| compound | space group | functional | result |
|---|---|---|---|
| Ti4Cu2O | Fd-3m | r²SCAN | average linear TEC at T = 1000 K 9.9 ×10⁻⁶ K⁻¹; average linear TEC at T = 1300 K 10.0 ×10⁻⁶ K⁻¹ |
| BaPd5 | P6/mmm | r²SCAN | average linear TEC at T = 100 K 9.8 ×10⁻⁶ K⁻¹; average linear TEC at T = 200 K 12.1 ×10⁻⁶ K⁻¹; average linear TEC at T = 300 K 12.6 ×10⁻⁶ K⁻¹; average linear TEC at T = 400 K 12.8 ×10⁻⁶ K⁻¹; average linear TEC at T = 500 K 13.0 ×10⁻⁶ K⁻¹; average linear TEC at T = 700 K 13.1 ×10⁻⁶ K⁻¹ |
| InMn3C | Pm-3m | r²SCAN | average linear TEC at T = 100 K 5.9 ×10⁻⁶ K⁻¹; average linear TEC at T = 200 K 9.0 ×10⁻⁶ K⁻¹; average linear TEC at T = 300 K 10.3 ×10⁻⁶ K⁻¹; average linear TEC at T = 400 K 10.9 ×10⁻⁶ K⁻¹; average linear TEC at T = 500 K 11.2 ×10⁻⁶ K⁻¹; average linear TEC at T = 700 K 11.5 ×10⁻⁶ K⁻¹ |